DFT results

calcite-type ZnCO3 was studied in DFT-r2SCAN, where its shear modulus G equals 58.0 GPa, its modulus of elasticity in tension equals 152 GPa, its Poisson's ratio ν equals 0.31, its volumetric mass density equals 4.46 g/cm³, its bulk modulus under hydrostatic loading equals 130 GPa and its universal anisotropy factor AU equals 0.52. In the lab, it shows a density of 4.4 g/cm³ (smithsonite) and a bulk modulus of 124 GPa.
Mn2ZnN (manganese zinc nitride) (Cmcm) was studied in DFT-r2SCAN, where its shear modulus G equals 76 GPa and its modulus of elasticity in tension equals 183 GPa.
ordered HfGa1.5Al0.5 (Cmmm) was studied in DFT-r2SCAN, where its shear modulus G equals 72 GPa and its modulus of elasticity in tension equals 179 GPa.
Ba4Ir2CuZn (P-6m2) was studied in r2SCAN+rVV10, where its shear modulus G equals 6.4 GPa, its modulus of elasticity in tension equals 17.5 GPa, its Poisson's ratio ν equals 0.38, its volumetric mass density equals 6.26 g/cm³, its bulk modulus under hydrostatic loading equals 20.0 GPa and its universal anisotropy factor AU equals 17.
Within DFT-r2SCAN, Mn2Co3Al (P-3m1) is found to have a shear modulus G of 117 GPa and a modulus of elasticity in tension of 294 GPa.
MnFe3In4O12 (manganese iron indium oxide) (Pmma) was studied in r2SCAN+U+rVV10, where its shear modulus G equals 74 GPa and its modulus of elasticity in tension equals 197 GPa.
Within r2SCAN+rVV10, CaAg2F6 (P-1) is found to have a shear modulus G of 26.4 GPa, a modulus of elasticity in tension of 70.5 GPa, a Poisson's ratio ν of 0.33, a volumetric mass density of 5.08 g/cm³, a bulk modulus under hydrostatic loading of 68.6 GPa and a universal anisotropy factor AU of 0.80.
Sr2BiO4 (Pbam) was studied in DFT-r2SCAN, where its shear modulus G equals 48 GPa and its modulus of elasticity in tension equals 124 GPa.
Within DFT-r2SCAN, Ca4Cu3Zn2P5 (calcium copper zinc phosphide) (P63/mmc) is found to have a shear modulus G of 54.9 GPa, a modulus of elasticity in tension of 134 GPa, a Poisson's ratio ν of 0.22, a volumetric mass density of 4.07 g/cm³, a bulk modulus under hydrostatic loading of 76.4 GPa and a universal anisotropy factor AU of 0.35.
Ag2P2O7 (C2/m) was studied in DFT-r2SCAN, where its shear modulus G equals 34.1 GPa, its modulus of elasticity in tension equals 90.4 GPa, its Poisson's ratio ν equals 0.33, its volumetric mass density equals 4.65 g/cm³, its bulk modulus under hydrostatic loading equals 72.0 GPa and its universal anisotropy factor AU equals 3.2.
black dioptase (CuSiO3) (R-3) was studied in r2SCAN+U, where its shear modulus G equals 35 GPa and its modulus of elasticity in tension equals 93 GPa.
YbCl2 (ytterbium chloride) (Pbca) was studied in DFT-r2SCAN, where its shear modulus G equals 18.7 GPa, its modulus of elasticity in tension equals 48.0 GPa, its Poisson's ratio ν equals 0.29, its volumetric mass density equals 5.44 g/cm³, its bulk modulus under hydrostatic loading equals 36.7 GPa and its universal anisotropy factor AU equals 0.23. In experiments on it, the density is 5.27 g/cm³.
Within DFT-r2SCAN, TlPbAs3S6 (Fdd2) is found to have a shear modulus G of 9.6 GPa, a modulus of elasticity in tension of 24.6 GPa, a Poisson's ratio ν of 0.28, a volumetric mass density of 4.88 g/cm³, a bulk modulus under hydrostatic loading of 18.1 GPa and a universal anisotropy factor AU of 0.57. Measurements on it find a density of 5.13 g/cm³ (edenharterite, calculated from X-ray cell).
Within r2SCAN+rVV10, Y8PTe4Se3 (R-3m) is found to have a shear modulus G of 41.1 GPa, a modulus of elasticity in tension of 104 GPa, a Poisson's ratio ν of 0.27, a volumetric mass density of 5.91 g/cm³, a bulk modulus under hydrostatic loading of 74.8 GPa and a universal anisotropy factor AU of 1.6.
the Y-Ni-Au compound Y4NiAu3 (Amm2) was studied in DFT-r2SCAN, where its shear modulus G equals 23 GPa and its modulus of elasticity in tension equals 63 GPa.
Within DFT-PBEsol, Co3Al2Si (P4/mmm) is found to have a shear modulus G of 105 GPa and a modulus of elasticity in tension of 270 GPa.
Within DFT-r2SCAN, Na2Zn2Si2O7 (Ama2) is found to have a shear modulus G of 41.1 GPa, a modulus of elasticity in tension of 103 GPa, a Poisson's ratio ν of 0.26, a volumetric mass density of 3.59 g/cm³, a bulk modulus under hydrostatic loading of 68.7 GPa and a universal anisotropy factor AU of 0.41.
Ca2Ni3CuSi2 (calcium nickel copper silicide) (P3m1) was studied in DFT-r2SCAN, where its shear modulus G equals 44.8 GPa, its modulus of elasticity in tension equals 114 GPa, its Poisson's ratio ν equals 0.28, its volumetric mass density equals 4.60 g/cm³, its bulk modulus under hydrostatic loading equals 80.9 GPa and its universal anisotropy factor AU equals 2.1.
the Ti-Cu-Ag compound Ti4CuAg (P4/mmm) was studied in DFT-r2SCAN, where its shear modulus G equals 53.5 GPa, its modulus of elasticity in tension equals 141 GPa, its Poisson's ratio ν equals 0.32, its volumetric mass density equals 6.22 g/cm³, its bulk modulus under hydrostatic loading equals 127 GPa and its universal anisotropy factor AU equals 1.6.
Within DFT-r2SCAN, the Y-Au-Zn compound Y2AuZn (P4/mmm) is found to have a shear modulus G of 38.1 GPa, a modulus of elasticity in tension of 98.8 GPa, a Poisson's ratio ν of 0.30, a volumetric mass density of 8.01 g/cm³, a bulk modulus under hydrostatic loading of 80.5 GPa and a universal anisotropy factor AU of 0.17.
Zr2AuN (zirconium gold nitride) (P63/mmc) was studied in DFT-r2SCAN, where its shear modulus G equals 69 GPa and its modulus of elasticity in tension equals 181 GPa.
NbNi3Al2 (P4/mmm) was studied in DFT-r2SCAN, where its shear modulus G equals 81.6 GPa, its modulus of elasticity in tension equals 214 GPa, its Poisson's ratio ν equals 0.31, its volumetric mass density equals 7.16 g/cm³, its bulk modulus under hydrostatic loading equals 188 GPa and its universal anisotropy factor AU equals 1.2.
Co2MnO6 (cobalt manganese oxide) (P-1) was studied in r2SCAN+U+rVV10, where its shear modulus G equals 47.6 GPa, its modulus of elasticity in tension equals 119 GPa, its Poisson's ratio ν equals 0.25, its volumetric mass density equals 4.92 g/cm³, its bulk modulus under hydrostatic loading equals 47.0 GPa and its universal anisotropy factor AU equals 12.
Within DFT-r2SCAN, the Ca-Zn-In compound Ca3ZnIn12 (P4/mmm) is found to have a shear modulus G of 15.7 GPa, a modulus of elasticity in tension of 41.8 GPa, a Poisson's ratio ν of 0.33, a volumetric mass density of 6.44 g/cm³, a bulk modulus under hydrostatic loading of 42.1 GPa and a universal anisotropy factor AU of 0.28.
Nb5Mo4Au (P4/mmm) was studied in DFT-r2SCAN, where its shear modulus G equals 61.0 GPa, its modulus of elasticity in tension equals 167 GPa, its Poisson's ratio ν equals 0.37, its volumetric mass density equals 10.2 g/cm³, its bulk modulus under hydrostatic loading equals 212 GPa and its universal anisotropy factor AU equals 0.46.
the Ba-Ir-Ag-Au compound Ba8IrAg2Au (P2/m) was studied in DFT-r2SCAN, where its shear modulus G equals 7.0 GPa, its modulus of elasticity in tension equals 18.4 GPa, its Poisson's ratio ν equals 0.31, its volumetric mass density equals 4.87 g/cm³, its bulk modulus under hydrostatic loading equals 15.8 GPa and its universal anisotropy factor AU equals 0.80.
Y3Pd2Zn4 (C2/m) was studied in DFT-r2SCAN, where its shear modulus G equals 24.0 GPa, its modulus of elasticity in tension equals 65.4 GPa, its Poisson's ratio ν equals 0.36, its volumetric mass density equals 6.89 g/cm³, its bulk modulus under hydrostatic loading equals 73.4 GPa and its universal anisotropy factor AU equals 0.49.
Y4Zn3Ga (R-3m) was studied in DFT-r2SCAN, where its shear modulus G equals 41.5 GPa, its modulus of elasticity in tension equals 103 GPa, its Poisson's ratio ν equals 0.24, its volumetric mass density equals 5.69 g/cm³, its bulk modulus under hydrostatic loading equals 66.9 GPa and its universal anisotropy factor AU equals 0.52.
Within r2SCAN+rVV10, TlRbSiSe2S (C2/m) is found to have a shear modulus G of 8.9 GPa, a modulus of elasticity in tension of 23.0 GPa, a Poisson's ratio ν of 0.29, a volumetric mass density of 4.72 g/cm³, a bulk modulus under hydrostatic loading of 17.9 GPa and a universal anisotropy factor AU of 4.3.
La8Si3Te4S (R-3m) was studied in r2SCAN+rVV10, where its shear modulus G equals 35.1 GPa, its modulus of elasticity in tension equals 88.5 GPa, its Poisson's ratio ν equals 0.26, its volumetric mass density equals 5.71 g/cm³, its bulk modulus under hydrostatic loading equals 61.2 GPa and its universal anisotropy factor AU equals 1.5.
Within DFT-r2SCAN, CrNdAsO (P4/nmm) is found to have a shear modulus G of 39.4 GPa, a modulus of elasticity in tension of 102 GPa, a Poisson's ratio ν of 0.29, a volumetric mass density of 6.57 g/cm³, a bulk modulus under hydrostatic loading of 80.9 GPa and a universal anisotropy factor AU of 0.43.
the La-Ir-In compound La4Ir2In5 (P2/m) was studied in DFT-r2SCAN, where its shear modulus G equals 25.7 GPa, its modulus of elasticity in tension equals 67.6 GPa, its Poisson's ratio ν equals 0.32, its volumetric mass density equals 8.35 g/cm³, its bulk modulus under hydrostatic loading equals 61.4 GPa and its universal anisotropy factor AU equals 0.48.